Calculated properties

At the r²SCAN level, FeNi7Pd2 [P2/m] shows an energy above the convex hull of 100 meV per atom, a cohesive energy of 4.51 eV atom⁻¹, a total DOS at the Fermi energy of 0.96 per eV per atom, a bare electronic specific heat coefficient γ of 22.6 mJ/(mol K²) and a volumetric mass density of 9.66 g cm⁻³.
At the PBEsol+DMFT level, a film, in (110) orientation, of CrIr₄ (about 8 Å thick ({210} on the underlying cubic axes), with Au for the outermost Ir) shows a coefficient of the T-linear term in the electronic heat capacity of 31.165 mJ/(mol K²).
According to r²SCAN, SrS₂ [No. 140] has a vibrational contribution to the entropy at 50 K of 9.0 J/(mol K), a vibrational contribution to the entropy at 100 K of 31.8 J/(mol K), a vibrational contribution to the entropy at 200 K of 70.2 J/(mol K), a vibrational contribution to the entropy at 298 K of 96.6 J/(mol K), a vibrational contribution to the entropy at 600 K of 146.7 J/(mol K) and a vibrational contribution to the entropy at 1000 K of 184.2 J/(mol K).
According to r²SCAN, Y₂Pt₃Si₅ [No. 72] has an energy above the convex hull of 0.0 meV per atom, a cohesive energy of 5.89 eV atom⁻¹, a total DOS at the Fermi energy of 0.23 per eV per atom, a bare electronic specific heat coefficient γ of 5.5 mJ/(mol K²), a volumetric mass density of 8.84 g cm⁻³ and an energy of formation including the spin-orbit interaction of -1.018 eV atom⁻¹.
According to PBEsol+DMFT, the (001) surface of W2Cr [I4/mmm] (13.7 Å film) has a coefficient of the T-linear term in the electronic heat capacity of 8.145 mJ/(mol K²).
At the r²SCAN level, Gd3Ag3Ge2Si [P-62m] shows an energy above the convex hull of 0.0 meV per atom, a cohesive energy of 4.32 eV atom⁻¹, a total DOS at the Fermi energy of 0.08 per eV per atom, a bare electronic specific heat coefficient γ of 1.71 mJ/(mol K²) and a volumetric mass density of 8.58 g cm⁻³.
At the r²SCAN level, Ba₂Pt₃CuSi₄ [No. 115] shows an energy above the convex hull of 142 meV per atom, a cohesive energy of 5.09 eV atom⁻¹, a total DOS at the Fermi energy of 0.53 per eV per atom, a bare electronic specific heat coefficient γ of 12.6 mJ/(mol K²), a volumetric mass density of 8.80 g cm⁻³ and an energy of formation including the spin-orbit interaction of -0.715 eV atom⁻¹.
According to PBEsol, NiCu₂Zn [No. 123] has a frequency of the lowest Γ-point optical mode (negative values denote imaginary frequencies) of 168.6 cm-1, a mean coefficient of linear thermal expansion at room temperature of 13.53 ppm/K, a Grüneisen constant γ at room temperature of 1.999, an isobaric heat capacity at room temperature of 96.52 J/(mol K) and an entropy at 298.15 K of 122.96 J/(mol K).
According to r²SCAN, AgHgF4 [I4/mcm] has a vibrational contribution to the entropy at 50 K of 22.2 J/(mol K), a vibrational contribution to the entropy at 100 K of 64.8 J/(mol K), a vibrational contribution to the entropy at 200 K of 136.2 J/(mol K), a vibrational contribution to the entropy at 298 K of 187.8 J/(mol K), a vibrational contribution to the entropy at 600 K of 286.8 J/(mol K) and a vibrational contribution to the entropy at 1000 K of 361.8 J/(mol K).
According to r²SCAN, FeNiAl₂ [No. 123] has an energy above the convex hull of 14 meV per atom, a cohesive energy of 4.60 eV atom⁻¹, a total DOS at the Fermi energy of 0.35 per eV per atom, a bare electronic specific heat coefficient γ of 3.32 mJ/(mol K²) and a volumetric mass density of 5.88 g cm⁻³.
According to r²SCAN, NiRh₂Pd [No. 123] has an energy above the convex hull of 75 meV per atom, a cohesive energy of 4.84 eV atom⁻¹, a total DOS at the Fermi energy of 1.15 per eV per atom, a bare electronic specific heat coefficient γ of 10.84 mJ/(mol K²) and a volumetric mass density of 11.42 g cm⁻³.
At the r2SCAN+rVV10 level, amorphous Hf49Ti23Zr16Sc12 oxide (remark: a learned potential made the glass) shows a vibrational entropy (300 K) of 2.29 k_B per atom and a zero-point energy of 69.7 meV per atom.
According to r²SCAN, YCu₂Al [No. 225] has an energy above the convex hull of 53 meV per atom, a cohesive energy of 4.23 eV atom⁻¹, a total DOS at the Fermi energy of 0.34 per eV per atom, a bare electronic specific heat coefficient γ of 3.24 mJ/(mol K²) and a volumetric mass density of 6.09 g cm⁻³.
At the r²SCAN level, CaN₂ [No. 139] shows a Cv(50 K) of 7.5 J/(mol K), a Cv(100 K) of 28.5 J/(mol K), a Cv(200 K) of 51.9 J/(mol K), a Cv(298 K) of 59.7 J/(mol K), a Cv(600 K) of 68.1 J/(mol K) and a Cv(1000 K) of 71.7 J/(mol K).
According to r2SCAN+U, melilite-type Ba₂MnGe₂O₇ has a vibrational contribution to the entropy at 50 K of 31 J/(mol K), a vibrational contribution to the entropy at 100 K of 96 J/(mol K), a vibrational contribution to the entropy at 200 K of 208 J/(mol K), a vibrational contribution to the entropy at 298 K of 294 J/(mol K), a vibrational contribution to the entropy at 600 K of 475 J/(mol K) and a vibrational contribution to the entropy at 1000 K of 622 J/(mol K).
At the PBEsol+DMFT level, Zn₃CuS₄ [No. 215] shows a coefficient of the T-linear term in the electronic heat capacity of 7.240 mJ/(mol K²).
According to r2SCAN+rVV10, ZnIn₂Se₂S₂ [No. 1] has a Cv(50 K) of 58.1 J/(mol K), a Cv(100 K) of 108.5 J/(mol K), a Cv(200 K) of 150.5 J/(mol K), a Cv(298 K) of 162.4 J/(mol K), a Cv(600 K) of 171.5 J/(mol K) and a Cv(1000 K) of 173.6 J/(mol K).
According to r²SCAN, Li₃PuSb₂ [No. 164] has an energy above the convex hull of 0.0 meV per atom, a cohesive energy of 3.05 eV atom⁻¹, a total DOS at the Fermi energy of 0.08 per eV per atom, a bare electronic specific heat coefficient γ of 1.08 mJ/(mol K²), a volumetric mass density of 6.33 g cm⁻³ and an energy of formation including the spin-orbit interaction of -0.856 eV atom⁻¹.
At the r²SCAN level, SrPbCdO₂Br₂ [No. 8] shows a vibrational contribution to the entropy at 50 K of 48.3 J/(mol K), a vibrational contribution to the entropy at 100 K of 114.8 J/(mol K), a vibrational contribution to the entropy at 200 K of 205.8 J/(mol K), a vibrational contribution to the entropy at 298 K of 267.4 J/(mol K), a vibrational contribution to the entropy at 600 K of 383.6 J/(mol K) and a vibrational contribution to the entropy at 1000 K of 471.1 J/(mol K).
According to PBEsol+DMFT, CoNiC₂ [No. 6] has a coefficient of the T-linear term in the electronic heat capacity of 10.396 mJ/(mol K²).
According to PBEsol+DMFT, Co₂Pt₂Ni₃ [No. 160] has a coefficient of the T-linear term in the electronic heat capacity of 121.38 mJ/(mol K²).
According to r²SCAN, Ti₄C₂AsS [No. 187] has an energy above the convex hull of 8 meV per atom, a cohesive energy of 6.19 eV atom⁻¹, a total DOS at the Fermi energy of 0.41 per eV per atom, a bare electronic specific heat coefficient γ of 7.76 mJ/(mol K²) and a volumetric mass density of 5.20 g cm⁻³.
At the r²SCAN level, Sr₈La [No. 139] shows an energy above the convex hull of 52 meV per atom, a cohesive energy of 1.98 eV atom⁻¹, a total DOS at the Fermi energy of 0.92 per eV per atom, a bare electronic specific heat coefficient γ of 19.44 mJ/(mol K²) and a volumetric mass density of 2.85 g cm⁻³.
According to r²SCAN, Ca₂Pd₂Cu [No. 43] has an energy above the convex hull of 16 meV per atom, a cohesive energy of 3.81 eV atom⁻¹, a total DOS at the Fermi energy of 0.36 per eV per atom, a bare electronic specific heat coefficient γ of 4.20 mJ/(mol K²) and a volumetric mass density of 5.73 g cm⁻³.